Crystal, Symmetry, System, Functional, Remark, Result, experimental value
InAl4P4Sb, R3m, "+3% uniaxial strain along [11-20], other dimensions held", r2SCAN, without LO-TO splitting, highest zone-center phonon 455 cm⁻¹, -
NiTe2O5, "Pnma, No. 62", -, r2SCAN+U shifted to the HSE06 gap, -, refractive index at 589 nm (along a) 2.21; refractive index at 589 nm (along b) 2.27; refractive index at 589 nm (along c) 2.12, -
α-Zn3P2, P42/nmc, -, LDA, -, formation energy -0.2 eV per atom, formation enthalpy -0.33 eV/atom (298 K)
Pd3CuTe, "P21/m, No. 11", -, r2SCAN, -, "electrons per atom (filled shells, Te 5p) 4.0; band centre from the Fermi level (filled shells, Te 5p) -5.24 eV", -
Y8RhGe3Te4, "R-3m, No. 166", -, r2SCAN+rVV10, -, reflectance (450 nm) 38 %; reflectance (550 nm) 36 %; reflectance (633 nm) 40 %; reflectance (650 nm) 40 %, -
Bi2O4F, "C2/c, No. 15", -, r2SCAN+rVV10, -, density 8.28 g/cm³; energy above competing phases 258 meV/atom; cohesive energy 3.60 eV/atom; states at Fermi level 0.20 per eV per atom, -
"amorphous ZrBaON (22.7 at.% Zr, 20.2 at.% Ba, 40 at.% O and 17.1 at.% N)", -, -, r2SCAN, a learned potential made the glass, static dielectric constant 19.095, -
BaAgScSe2S, "Cmcm, No. 63", "(001)-oriented surface, terminated by half a plane of BaAgS, with Se beneath", r2SCAN, -, outer atoms move out from slab middle (Ba) -0.42 Å; outer atoms move out from slab middle (S) 0.01 Å; outer atoms move out from slab middle (Ag) -0.04 Å, -
Cu16In7SbO32, "C2, No. 5", -, r2SCAN, -, magnetic moment 0.0 μB per atom, -
Ca4AgZn3, "R-3m, No. 166", -, r2SCAN, -, wavelength (dip in reflectance) 600 nm; reflectance (dip in reflectance) 45 %, -
Y6Se5S, C2/m, -, r2SCAN, -, elastic constant (C44) 63.0 GPa; elastic constant (C55) 63.1 GPa; elastic constant (C66) 42.1 GPa; elastic constant (C15) -24.7 GPa; elastic constant (C25) 24.1 GPa; elastic constant (C35) 0.6 GPa, -
Ir3Si5, "P21/c, No. 14", "aluminum at the silicon position, site 4e, (x, y, z) = (0.14, 0.11, 0.89), μ limit with the lowest defect E_form", r2SCAN with HSE06 band edges, -, formation energy with Fermi level in mid gap -0.18 eV, -
PtH14C10O4, "P-1, No. 2", -, r2SCAN+rVV10, -, nearest neighbours (H–C) 1.08 Å; nearest neighbours (C–O) 1.28 Å; nearest neighbours (Pt–O) 1.98 Å, -
Ac2HgOsO8, "C2/m, No. 12", -, r2SCAN, -, energy above hull 0.0 meV/atom; cohesive energy 5.27 eV/atom; density 8.40 g/cm³; formation energy with spin-orbit coupling -2.074 eV/atom, -
Ca6N3I2Cl, "P-3m1, No. 164", -, r2SCAN, -, energy above hull 9 meV/atom; cohesive energy 4.08 eV/atom; density 3.68 g/cm³; formation energy with spin-orbit coupling -1.515 eV/atom, -
ZnS0.5Te0.5/Zn0.8125Mg0.1875Se on ZnS0.5Te0.5(110), -, -, HSE06 + spin-orbit coupling, -, electron barrier from the first layer into the second -0.307 eV; hole barrier from the first layer into the second 0.588 eV; calculated first layer's gap 2.160 eV; calculated second layer's gap 2.441 eV, -